DFT results

Hg2(HF2)F3 (Cmcm)
functional: r2SCAN
density-of-states mass of conduction electrons: 0.47 m_e
effective density of states in the conduction band at room temperature: 8e+18 cm⁻³
splitting between the lowest and second-lowest conduction bands: 1.38 eV
mh*: 2.7 m_e
density of states effective mass of holes: 5.2 m_e
VB effective density of states at room temperature: 3e+20 cm⁻³

FeNiO8P2 (P2_1/m)
functional: r2SCAN+U
density-of-states mass of conduction electrons: 4.4 m_e
effective density of states in the conduction band at room temperature: 2.3e+20 cm⁻³
CB1–CB2 separation within the CBM spin channel: 0.00 eV
mh*: 3.0 m_e
density of states effective mass of holes: 6.5 m_e
VB effective density of states at room temperature: 4.1e+20 cm⁻³

As2EuHfO8 (C2)
functional: r2SCAN
density-of-states mass of conduction electrons: 0.59 m_e
effective density of states in the conduction band at room temperature: 1.1e+19 cm⁻³
CB1–CB2 separation within the CBM spin channel: 0.05 eV
density of states effective mass of holes: 46 m_e
VB effective density of states at room temperature: 7.7e+21 cm⁻³
separation of the two highest valence bands in the VBM spin channel: 0.00 eV

Cl2FrTl (R-3m)
functional: r2SCAN+rVV10
density-of-states mass of conduction electrons: 0.45 m_e
effective density of states in the conduction band at room temperature: 7.5e+18 cm⁻³
splitting between the lowest and second-lowest conduction bands: 1.87 eV
mh*: 1.9 m_e
density of states effective mass of holes: 6.8 m_e
VB effective density of states at room temperature: 4.5e+20 cm⁻³

Cd2FeO8P2 (P-1)
functional: r2SCAN+U
density-of-states mass of conduction electrons: 0.46 m_e
effective density of states in the conduction band at room temperature: 7.9e+18 cm⁻³
CB1–CB2 separation within the CBM spin channel: 0.86 eV
density of states effective mass of holes: 29 m_e
VB effective density of states at room temperature: 3.8e+21 cm⁻³
separation of the two highest valence bands in the VBM spin channel: 0.51 eV

Co2O3 (cobalt sesquioxide) (Pbca)
functional: r2SCAN+U
density-of-states mass of conduction electrons: 3.2 m_e
effective density of states in the conduction band at room temperature: 1.5e+20 cm⁻³
splitting between the lowest and second-lowest conduction bands: 0.00 eV
mh*: 5.2 m_e
density of states effective mass of holes: 16 m_e
VB effective density of states at room temperature: 1.6e+21 cm⁻³

P3ScSr3 (P2_1/c)
functional: r2SCAN+rVV10
density-of-states mass of conduction electrons: 3.3 m_e
effective density of states in the conduction band at room temperature: 1.5e+20 cm⁻³
splitting between the lowest and second-lowest conduction bands: 0.00 eV
mh*: 2.9 m_e
density of states effective mass of holes: 6.5 m_e
VB effective density of states at room temperature: 4.2e+20 cm⁻³

C12H14N8S2 (C2/c)
functional: r2SCAN+rVV10
density-of-states mass of conduction electrons: 5.2 m_e
effective density of states in the conduction band at room temperature: 2.9e+20 cm⁻³
splitting between the lowest and second-lowest conduction bands: 0.00 eV
mh*: 4.3 m_e
density of states effective mass of holes: 5.4 m_e
VB effective density of states at room temperature: 3.2e+20 cm⁻³